| compound | symmetry | theory | remark | result |
|---|---|---|---|---|
| TiMgCl6 | R-3, no. 148 | HSE06 | - | unit cell volume (hexagonal axes) 555.7 Å³; number of atoms in the cell 24 |
| Zr5C4 | R-3m, no. 166 | PBEsol | - | unit cell volume (hexagonal axes) 382.0 Å³; number of atoms in the cell 27; volume per atom 14.15 Å³ |
| Mg3SSeTe | P3m1, no. 156 | PET-OMat-S (machine-learned potential) | - | unit cell volume (Z = 2) 335.2 Å³ |
| LiTeI | P4_1, no. 76 | r2SCAN+rVV10 | - | unit cell volume 405.8 Å³; number of formula units Z 4; volume per atom 33.82 Å³ |
| AlInZrNb | P4mm, no. 99 | PET-OMAD-S (machine-learned potential) | - | unit cell volume (4 atoms) 75.08 Å³ |
| Zr2TiC | P-6m2 | SevenNet-0 (machine-learned potential) | - | unit cell volume 140.9 Å³; number of atoms in the cell 8 |
| Zn4YCd | P6/mmm, no. 191 | r²SCAN | - | unit cell volume (Z = 1) 109.4 Å³ |
| SnVRh2 | I4/mmm, no. 139 | optB88-vdW | - | unit cell volume (Z = 2) 122.9 Å³; volume per atom 15.36 Å³ |
| Cs16Ag8Bi7IBr48 | I4/m | HSEsol | - | unit cell volume 5624 Å³; number of formula units Z 2 |
| InSeH | Pm | HSE06+D3 | - | unit cell volume (Z = 2) 151.2 Å³ |
| 1T-PtTe2 | - | SevenNet-0 (machine-learned potential) | - | unit cell volume (3 atoms) 79.11 Å³ |
| Zr3HfSe8 | Amm2, no. 38 | SevenNet-l3i5 (machine-learned potential) | doubtful: it relaxed to a cell whose proportions differ from the given one's by over 8% | unit cell volume (24 atoms) 578.0 Å³ |
| NbTaAg2O6 | P4/mmm, no. 123 | SevenNet-0 (machine-learned potential) | - | unit cell volume (10 atoms) 129.0 Å³ |
| NiGeC | F-43m, no. 216 | r²SCAN | - | unit cell volume (12 atoms) 140.0 Å³; volume per atom 11.67 Å³ |
| Al2Ga3PAs4 | R3m, no. 160 | GFN1-xTB (tight binding) | - | unit cell volume (hexagonal axes) 682.1 Å³; number of atoms in the cell 30 |
| CsCaPdF6 | Imma | r²SCAN | - | unit cell volume 620.6 Å³; number of atoms in the cell 36 |
| gamma-Ge3N4 | Fd-3m, no. 227 | PBEsol | - | unit cell volume (Z = 8) 557.4 Å³; volume per atom 9.954 Å³ |
| MoTaSe4 | P-6m2, no. 187 | rev-vdW-DF2 | - | unit cell volume 127.7 Å³; number of atoms in the cell 6 |
| Pt2NiGe | I4/mcm | r²SCAN | - | unit cell volume (16 atoms) 223.0 Å³ |
| Fr3TeSe | P-6, no. 174 | r2SCAN+rVV10 | - | unit cell volume (10 atoms) 492.0 Å³; volume per atom 49.20 Å³ |
| HfO2 | P42/nmc | r²SCAN | - | unit cell volume (6 atoms) 65.54 Å³; volume per atom 10.92 Å³ |
| TaLaO4 | Cmc2_1, no. 36 | r²SCAN | - | unit cell volume (24 atoms) 329.0 Å³ |
| K2ReF4Cl2 | P4/mmm | SevenNet-l3i5 (machine-learned potential) | - | unit cell volume 193.3 Å³; number of atoms in the cell 9 |
| CaPbTe2 | P4/mmm | HSE06 | - | unit cell volume 134.7 Å³; number of atoms in the cell 4 |